First-principles data

Calculations on the (100) surface of orthorhombic CaIn4Ni (No. 63) (top layer CaIn4Ni, then CaIn4Ni) with r²SCAN yield a specific surface energy of 0.86 J/m².
With PBEsol, we obtain for orthorhombic Au4Ba2Cd2LiZn (No. 21) a bulk modulus K of 56 GPa.